First-principles data

- MgSc3Ir2 (P4/mmm, tetragonal): HSEsol density of states within about 0.4 eV of the Fermi level 0.312 states/eV per atom
- HfTaSe3Te (P3m1, trigonal), I substitutional on Te, 1 in 4: vdW-DF3-opt2 density of states within about 0.4 eV of the Fermi level 0.364 states/eV per atom
- Ti2Ru3Ni2Al3 (P4mm, tetragonal): SG4 density of states within about 0.4 eV of the Fermi level 0.416 states/eV per atom
- metallic lithium (I4/mmm, tetragonal): LDA density of states within about 0.4 eV of the Fermi level 0.473 states/eV per atom, shear modulus (Hill average) 5.20 GPa, Young's modulus (Hill average) 13.99 GPa, elastic constant C11 30.48 GPa, elastic constant C12 2.37 GPa, elastic constant C13 12.44 GPa [experiment: Li (Im-3m): shear modulus 4.22 GPa; Li (bcc, Im-3m): Young's modulus 11.7 GPa]
- Y8C2BiSb3 (Amm2): PBEsol density of states within about 0.4 eV of the Fermi level 0.695 states/eV per atom, energy of mixing from Y4CSb2 and Y4CBi2 in the I4/mmm structure 1.256 meV/atom
- LuPtAs (P63/mmc), Au substituting for Pt, 1 in 12: PBEsol density of states within about 0.4 eV of the Fermi level 0.265 states/eV per atom
- WPt6In (P4/mmm, tetragonal), Sn substitutional on In, 1 in 4: r2SCAN density of states within about 0.4 eV of the Fermi level 0.643 states/eV per atom
- Ag2Zn3Al2 (C2/m), neutral Zn-on-Ag antisite, 28-atom cell: HSE06 density of states within about 0.4 eV of the Fermi level 0.274 states/eV per atom
- FeCoNi3 (Cm, monoclinic): r²SCAN+rVV10 density of states within about 0.4 eV of the Fermi level 0.908 states/eV per atom, spin polarisation near the Fermi level -69.46 %, largest spin moment on one atom 2.855 μB
- Hf2Ti3Al2C3 (R3m, rhombohedral): r²SCAN+SOC density of states within about 0.4 eV of the Fermi level 0.308 states/eV per atom
- Ba4Sc3O10 (I4/mmm, tetragonal), Sr substitutional on Ba (12-fold site), 1 in 8: HSE06 density of states within about 0.4 eV of the Fermi level 0.676 states/eV per atom
- Y4Ir7Ge6 (Im-3m, cubic), neutral interstitial Ir, 34-atom cell: HSE06 density of states within about 0.4 eV of the Fermi level 0.282 states/eV per atom
- La3Pt4 (R-3, rhombohedral): PBEsol density of states within about 0.4 eV of the Fermi level 0.489 states/eV per atom
- GeSi9C2 (Pmm2, orthorhombic), Pb substitutional on Si (site 2 of 9), 1 in 36: r²SCAN+SOC density of states within about 0.4 eV of the Fermi level 0.056 states/eV per atom
- Hf2Ir3Ni3 (Pmmm): BLYP density of states within about 0.4 eV of the Fermi level 0.797 states/eV per atom
- Ta2W (C2/m, monoclinic): r2SCAN density of states within about 0.4 eV of the Fermi level 0.923 states/eV per atom
- La4Ni3Sb8 (Fmm2, orthorhombic), Ga substitutional on Sb (site 3 of 3), 1 in 16: PBEsol density of states within about 0.4 eV of the Fermi level 0.551 states/eV per atom
- SnCd6S3Se4 (R3m): r2SCAN (remark: doubtful) density of states within about 0.4 eV of the Fermi level 0.080 states/eV per atom
- Ba2Ga3Al (Fmmm), La substituting for Ba (next to 4 Al and 8 Ga), 1 in 8: PBEsol density of states within about 0.4 eV of the Fermi level 0.688 states/eV per atom
- Ta3Nb2Mo2P7 (P3m1, trigonal): BEEF-vdW density of states within about 0.4 eV of the Fermi level 0.348 states/eV per atom
- U2Co3Al (P6_3/mmc, hexagonal): HSE06 density of states within about 0.4 eV of the Fermi level 0.720 states/eV per atom
- ZrAgIn2 (P4/mmm, tetragonal): r²SCAN+rVV10 density of states within about 0.4 eV of the Fermi level 0.360 states/eV per atom
- TaNb2Au6Pb3 (Cmmm, orthorhombic), on the lattice of TaNb2Au6Ga3: r2SCAN density of states within about 0.4 eV of the Fermi level 0.449 states/eV per atom
- ZrNiGe (Pnma, orthorhombic), +3% uniaxial strain along [100], other dimensions held: r2SCAN density of states within about 0.4 eV of the Fermi level 0.428 states/eV per atom, energy relative to the unstrained cell 10.72 meV/atom, uniaxial stress, positive in tension 7.308 GPa
- ThCr2Si2-type GdIr2Si2, -2% biaxial strain in the (001) plane: rev-vdW-DF2+U+SOC density of states within about 0.4 eV of the Fermi level 0.353 states/eV per atom, largest spin moment on one atom 6.885 μB, largest orbital moment on one atom, in size 0.000 μB
- CaMgSn (Pnma, orthorhombic): WC density of states within about 0.4 eV of the Fermi level 0.194 states/eV per atom
- LaPtIn3 (I4mm, tetragonal), Sn substitutional on In (9-fold site), 1 in 15: r²SCAN+D3(BJ)-ATM density of states within about 0.4 eV of the Fermi level 0.430 states/eV per atom
- SnGeSi4 (P3m1, trigonal), -0.8% uniaxial strain along [0001]: PBEsol+SOC density of states within about 0.4 eV of the Fermi level 0.093 states/eV per atom
- Zn2Sn2Ge2P2BiAs (P1, triclinic), 1 + 1 superlattice: v2-sregTM density of states within about 0.4 eV of the Fermi level 0.138 states/eV per atom
- Ag3Sb (Pmmn): WC density of states within about 0.4 eV of the Fermi level 0.253 states/eV per atom
- TiMoSi6C8 (R3m, rhombohedral), at 10 GPa: r2SCAN density of states within about 0.4 eV of the Fermi level 0.133 states/eV per atom
- B2 nickel monoaluminide: LDA density of states within about 0.4 eV of the Fermi level 0.438 states/eV per atom